Calculations on La$_4$BiSb$_2$ in I-42d with r2SCAN+rVV10 yield a plasma frequency of 1.66 eV, a root-mean-square Fermi velocity of 1.78 ×10⁵ m/s, a bulk resistivity × electron mean free path of 34.4 ×10⁻¹⁶ Ω m², a plasma frequency along the direction where it is lowest of 1.58 eV, a largest principal value of ω$_p$ of 1.82 eV and a resistivity × MFP along the best axis of 29.0 ×10⁻¹⁶ Ω m².
With r2SCAN, we obtain for Tm$_3$Ni$_7$B$_2$ in P6$_3$/mmc a plasma frequency of 2.77 eV, a root-mean-square Fermi velocity of 2.78 ×10⁵ m/s, a bulk resistivity × electron mean free path of 19.5 ×10⁻¹⁶ Ω m², a plasma frequency along the direction where it is lowest of 2.36 eV, a largest principal value of ω$_p$ of 3.45 eV and a resistivity × MFP along the best axis of 14.4 ×10⁻¹⁶ Ω m².
With r2SCAN, we obtain for Ba$_2$Mg$_3$Al in R-3m a plasma frequency of 3.28 eV, a root-mean-square Fermi velocity of 3.87 ×10⁵ m/s, a bulk resistivity × electron mean free path of 19.6 ×10⁻¹⁶ Ω m², a plasma frequency along the direction where it is lowest of 3.12 eV, a largest principal value of ω$_p$ of 3.59 eV and a resistivity × MFP along the best axis of 16.2 ×10⁻¹⁶ Ω m².
With r2SCAN, we obtain for La2Rh3Ga in R-3m a plasma frequency of 3.69 eV, a root-mean-square Fermi velocity of 5.11 ×10⁵ m/s, a bulk resistivity × electron mean free path of 19.4 ×10⁻¹⁶ Ω m², a plasma frequency along the direction where it is lowest of 3.50 eV, a largest principal value of ω$_p$ of 4.03 eV and a resistivity × MFP along the best axis of 16.8 ×10⁻¹⁶ Ω m².
Calculations on Sc$_5$Ru$_4$Ir in P4/mmm with r2SCAN yield a plasma frequency of 6.43 eV, a root-mean-square Fermi velocity of 6.52 ×10⁵ m/s, a bulk resistivity × electron mean free path of 8.48 ×10⁻¹⁶ Ω m², a plasma frequency along the direction where it is lowest of 5.96 eV, a largest principal value of ω$_p$ of 6.65 eV and a resistivity × MFP along the best axis of 7.87 ×10⁻¹⁶ Ω m².
With r2SCAN, we obtain for BaPd$_2$Ge$_2$ in P4/nmm a plasma frequency of 4.46 eV, a root-mean-square Fermi velocity of 5.57 ×10⁵ m/s, a bulk resistivity × electron mean free path of 14.3 ×10⁻¹⁶ Ω m², a plasma frequency along the direction where it is lowest of 2.51 eV, a largest principal value of ω$_p$ of 5.16 eV and a resistivity × MFP along the best axis of 10.6 ×10⁻¹⁶ Ω m².
Calculations on KMnTe2 in I-4m2 with r2SCAN+rVV10 yield a plasma frequency of 2.48 eV, a root-mean-square Fermi velocity of 4.57 ×10⁵ m/s, a bulk resistivity × electron mean free path of 38.0 ×10⁻¹⁶ Ω m², a plasma frequency along the direction where it is lowest of 1.80 eV, a largest principal value of ω$_p$ of 2.76 eV and a resistivity × MFP along the best axis of 30.9 ×10⁻¹⁶ Ω m².
Calculations on Ru$_3$Rh in Pmm2 with r2SCAN yield a plasma frequency of 7.51 eV, a root-mean-square Fermi velocity of 5.83 ×10⁵ m/s, a bulk resistivity × electron mean free path of 5.37 ×10⁻¹⁶ Ω m², a plasma frequency along the direction where it is lowest of 7.28 eV, a largest principal value of ω$_p$ of 7.85 eV and a resistivity × MFP along the best axis of 5.00 ×10⁻¹⁶ Ω m².
With r2SCAN, we obtain for TiNi$_2$P$_2$ in P-3m1 a plasma frequency of 4.03 eV, a root-mean-square Fermi velocity of 3.93 ×10⁵ m/s, a bulk resistivity × electron mean free path of 13.0 ×10⁻¹⁶ Ω m², a plasma frequency along the direction where it is lowest of 3.84 eV, a largest principal value of ω$_p$ of 4.39 eV and a resistivity × MFP along the best axis of 11.3 ×10⁻¹⁶ Ω m².
Calculations on Y$_3$Mg$_{11}$ in Immm with r2SCAN yield a plasma frequency of 3.57 eV, a root-mean-square Fermi velocity of 4.41 ×10⁵ m/s, a bulk resistivity × electron mean free path of 18.2 ×10⁻¹⁶ Ω m², a plasma frequency along the direction where it is lowest of 3.33 eV, a largest principal value of ω$_p$ of 3.83 eV and a resistivity × MFP along the best axis of 17.5 ×10⁻¹⁶ Ω m².
With r2SCAN, we obtain for Sr$_4$Mg$_3$In in P4/mmm a plasma frequency of 4.08 eV, a root-mean-square Fermi velocity of 5.41 ×10⁵ m/s, a bulk resistivity × electron mean free path of 17.4 ×10⁻¹⁶ Ω m², a plasma frequency along the direction where it is lowest of 3.69 eV, a largest principal value of ω$_p$ of 4.26 eV and a resistivity × MFP along the best axis of 16.0 ×10⁻¹⁶ Ω m².
Calculations on Hf$_2$ZnP in P2$_1$/m with r2SCAN yield a plasma frequency of 3.68 eV, a root-mean-square Fermi velocity of 4.34 ×10⁵ m/s, a bulk resistivity × electron mean free path of 17.2 ×10⁻¹⁶ Ω m², a plasma frequency along the direction where it is lowest of 2.33 eV, a largest principal value of ω$_p$ of 4.93 eV and a resistivity × MFP along the best axis of 9.88 ×10⁻¹⁶ Ω m².
Calculations on Sc$_5$ZrRh$_6$ in Cmmm with r2SCAN yield a plasma frequency of 4.39 eV, a root-mean-square Fermi velocity of 4.91 ×10⁵ m/s, a bulk resistivity × electron mean free path of 13.9 ×10⁻¹⁶ Ω m², a plasma frequency along the direction where it is lowest of 4.07 eV, a largest principal value of ω$_p$ of 4.61 eV and a resistivity × MFP along the best axis of 12.9 ×10⁻¹⁶ Ω m².
Calculations on MgAg3ZnGa in P21/m with r2SCAN yield a plasma frequency of 5.97 eV, a root-mean-square Fermi velocity of 9.48 ×10⁵ m/s, a bulk resistivity × electron mean free path of 14.1 ×10⁻¹⁶ Ω m², a plasma frequency along the direction where it is lowest of 5.39 eV, a largest principal value of ω$_p$ of 6.61 eV and a resistivity × MFP along the best axis of 12.5 ×10⁻¹⁶ Ω m².
Calculations on Sr$_3$Au$_2$Al$_3$ in Cmcm with r2SCAN yield a plasma frequency of 3.42 eV, a root-mean-square Fermi velocity of 4.45 ×10⁵ m/s, a bulk resistivity × electron mean free path of 20.8 ×10⁻¹⁶ Ω m², a plasma frequency along the direction where it is lowest of 2.38 eV, a largest principal value of ω$_p$ of 3.89 eV and a resistivity × MFP along the best axis of 14.8 ×10⁻¹⁶ Ω m².
Calculations on NbNi6In in P4/mmm with r2SCAN yield a plasma frequency of 2.31 eV, a root-mean-square Fermi velocity of 4.24 ×10⁵ m/s, a bulk resistivity × electron mean free path of 43.0 ×10⁻¹⁶ Ω m², a plasma frequency along the direction where it is lowest of 2.18 eV, a largest principal value of ω$_p$ of 2.37 eV and a resistivity × MFP along the best axis of 40.6 ×10⁻¹⁶ Ω m².
With r2SCAN+U+rVV10, we obtain for Cu$_5$RhBr$_{12}$ in C2/m a plasma frequency of 0.43 eV, a root-mean-square Fermi velocity of 1.15 ×10⁵ m/s, a bulk resistivity × electron mean free path of 338 ×10⁻¹⁶ Ω m², a plasma frequency along the direction where it is lowest of 0.17 eV, a largest principal value of ω$_p$ of 0.70 eV and a resistivity × MFP along the best axis of 144 ×10⁻¹⁶ Ω m².
With r2SCAN, we obtain for V$_3$PdPt$_4$ in Pmmm a plasma frequency of 2.88 eV, a root-mean-square Fermi velocity of 2.58 ×10⁵ m/s, a bulk resistivity × electron mean free path of 17.2 ×10⁻¹⁶ Ω m², a plasma frequency along the direction where it is lowest of 2.53 eV, a largest principal value of ω$_p$ of 3.08 eV and a resistivity × MFP along the best axis of 15.0 ×10⁻¹⁶ Ω m².
With r2SCAN, we obtain for Sr$_7$Au$_3$ in P6$_3$mc a plasma frequency of 1.84 eV, a root-mean-square Fermi velocity of 2.61 ×10⁵ m/s, a bulk resistivity × electron mean free path of 40.5 ×10⁻¹⁶ Ω m², a plasma frequency along the direction where it is lowest of 1.82 eV, a largest principal value of ω$_p$ of 1.89 eV and a resistivity × MFP along the best axis of 37.4 ×10⁻¹⁶ Ω m².
Calculations on Mg5AgIn6 in Immm with r2SCAN yield a plasma frequency of 8.11 eV, a root-mean-square Fermi velocity of 12.7 ×10⁵ m/s, a bulk resistivity × electron mean free path of 9.98 ×10⁻¹⁶ Ω m², a plasma frequency along the direction where it is lowest of 7.76 eV, a largest principal value of ω$_p$ of 8.50 eV and a resistivity × MFP along the best axis of 9.25 ×10⁻¹⁶ Ω m².
Calculations on orthorhombic SmPd2Ge in #62 with r2SCAN yield a plasma frequency of 2.27 eV, a root-mean-square Fermi velocity of 3.17 ×10⁵ m/s, a bulk resistivity × electron mean free path of 32.3 ×10⁻¹⁶ Ω m², a plasma frequency along the direction where it is lowest of 1.74 eV, a largest principal value of ω$_p$ of 2.56 eV and a resistivity × MFP along the best axis of 25.7 ×10⁻¹⁶ Ω m².
With r2SCAN, we obtain for La$_4$MgGa$_2$ in R-3m a plasma frequency of 2.65 eV, a root-mean-square Fermi velocity of 2.91 ×10⁵ m/s, a bulk resistivity × electron mean free path of 21.6 ×10⁻¹⁶ Ω m², a plasma frequency along the direction where it is lowest of 2.60 eV, a largest principal value of ω$_p$ of 2.67 eV and a resistivity × MFP along the best axis of 20.9 ×10⁻¹⁶ Ω m².
Calculations on Hf$_6$ZnAl$_2$ in P-62m with r2SCAN yield a plasma frequency of 4.00 eV, a root-mean-square Fermi velocity of 3.99 ×10⁵ m/s, a bulk resistivity × electron mean free path of 13.1 ×10⁻¹⁶ Ω m², a plasma frequency along the direction where it is lowest of 1.70 eV, a largest principal value of ω$_p$ of 6.50 eV and a resistivity × MFP along the best axis of 5.16 ×10⁻¹⁶ Ω m².
Calculations on CrSeS in R3m with r2SCAN+rVV10 yield a plasma frequency of 3.27 eV, a root-mean-square Fermi velocity of 3.91 ×10⁵ m/s, a bulk resistivity × electron mean free path of 19.1 ×10⁻¹⁶ Ω m², a plasma frequency along the direction where it is lowest of 1.80 eV, a largest principal value of ω$_p$ of 3.79 eV and a resistivity × MFP along the best axis of 14.2 ×10⁻¹⁶ Ω m².